Calculated properties

formula, space group, functional, result
rhombohedral BaZrAs₂, "R3m, no. 160", r2SCAN+rVV10, mean energy of the filled arsenic 4p states measured from the Fermi level -2.22 eV
Na2TaVSe4, P-6m2, r²SCAN, D(EF) with spin-orbit interaction 0.12 per eV per atom
MnRh6Al5, Cmmm, r²SCAN, site-projected magnetic moment of Mn 3.93 μB
monoclinic BaSbF, "P2₁/m, no. 11", r2SCAN+rVV10, avg. Bader charge (Ba) 1.52 e; avg. Bader charge (Sb) -0.66 e; avg. Bader charge (F) -0.87 e